Simulation summary

Li₃Mn₂FeO₆ (space group C2/m) by r2SCAN+U+rVV10 => ΔEf -2.06 eV atom⁻¹
ScS (space group P63/mmc) by the RPA on formation and cohesion (on r2SCAN's orbitals) => formation energy from exact exchange plus RPA correlation (EXX+RPA) -2.06 eV atom⁻¹, cohesive energy in the random-phase approximation 5.39 eV atom⁻¹ [experiment: ScS (NaCl type, Fm-3m): formation enthalpy -2.14 eV/atom (298 K)]
ordered K₀.₅Na₀.₂₅Li₀.₂₅TaO₃ (space group Amm2) by SevenNet-l3i5 (machine-learned potential) => ΔEf -2.65 eV atom⁻¹
K4VBr6 (space group Im-3m) by a test of r2SCAN+U+rVV10's magnetic order (no splitting calculated) => HSE06 mean altermagnetic band splitting 0.000 eV